| crystal | symmetry | theory | result |
|---|---|---|---|
| Ag16Be8Si8Te31S | No. 1 | HSEsol | unit cell volume 1715 Å³; number of atoms in the cell 64 |
| RbSb | No. 19 | r2SCAN meta-GGA | unit cell volume 699.8 Å³; number of atoms in the cell 16 |
| Cu8HfTi15O40 | P1 | r2SCAN meta-GGA | unit cell volume 681.0 Å³; number of atoms in the cell 64 |
| RbIrP | P4/nmm | vdW-DF3-opt2 | unit cell volume (Z = 2) 168.4 Å³ |
| RuCo2NiSi8 | No. 47 | GFN1-xTB (tight binding) | unit cell volume (Z = 1) 175.3 Å³ |
| NaOs3O9 | No. 164 | r2SCAN meta-GGA | unit cell volume 159.8 Å³; number of formula units Z 1 |
| Sc2AsSe | R-3m | HSE06 hybrid DFT | unit cell volume (hexagonal axes, 12 atoms) 244.0 Å³ |
| Fe2NiPt5 | No. 55 | r2SCAN meta-GGA | unit cell volume 226.2 Å³; number of formula units Z 2 |
| HfSnO4 | No. 65 | PET-OMat-S (machine-learned potential) | unit cell volume 152.2 Å³; number of atoms in the cell 12; volume per atom 12.69 Å³ |
| AlO(OH) | Pmn21 | r2SCAN meta-GGA | unit cell volume 56.40 Å³; number of formula units Z 2 |
| NbPt2SSe5 | P3m1 | r2SCAN+rVV10 | unit cell volume (Z = 1) 194.5 Å³ |
| NiAsS4 | No. 12 | rVV10 | unit cell volume (Z = 2) 225.5 Å³ |
| V2CrCo3Ga2 | No. 224 | r2SCAN meta-GGA | unit cell volume 190.7 Å³; number of atoms in the cell 16 |
| In2Ga3P4As | No. 160 | GFN1-xTB (tight binding) | unit cell volume (hexagonal axes) 717.1 Å³; number of atoms in the cell 30 |
| Al2GeTe | No. 122 | r2SCAN meta-GGA | unit cell volume (Z = 4) 428.1 Å³ |
| SrMgAl2 | No. 63 | r2SCAN meta-GGA | unit cell volume 425.1 Å³; number of formula units Z 4 |
| YIrGa | No. 62 | PET-OMat-S (machine-learned potential) | unit cell volume 231.7 Å³; number of formula units Z 4; volume per atom 19.31 Å³ |
| NbMoO4 | No. 65 | r2SCAN+U | unit cell volume 143.6 Å³; number of atoms in the cell 12; volume per atom 11.97 Å³ |
| CePbCuO4 | I4mm | r2SCAN meta-GGA | unit cell volume 203.2 Å³; number of formula units Z 2 |
| Hg4SeTe2S | No. 39 | PET-OMAD-S+D3(BJ) (machine-learned potential) | unit cell volume 943.0 Å³; number of atoms in the cell 32 |
| Pt2SnPb | P-6m2 | MS-B86bl | unit cell volume 84.07 Å³; number of atoms in the cell 4 |
| Nb3AlN2 | No. 194 | HSE06 hybrid DFT | unit cell volume 155.1 Å³; number of atoms in the cell 12 |
| chalcopyrite BeGeN2 | - | DFT (PBEsol) | unit cell volume (Z = 4) 148.8 Å³ |
| Ba2MgCl6 | P-62m | PET-OMat-S (machine-learned potential) | unit cell volume 236.5 Å³; number of formula units Z 1 |